C6H10N8S2 (space group C2/c) by r2SCAN+rVV10 shifted to the HSE06 gap => static refractive index n(0) 1.76, electronic contribution to the dielectric constant 3.11, real refractive index (589 nm) 1.79, birefringence in the long-wavelength limit 0.300, optical birefringence at 589 nm 0.323, V-number 35
ordered In0.75Al0.25Sb (space group P3m1) by DFT-PBEsol (remark: without LO-TO splitting) => maximum zone-center phonon frequency (no LO-TO splitting) 301 1/cm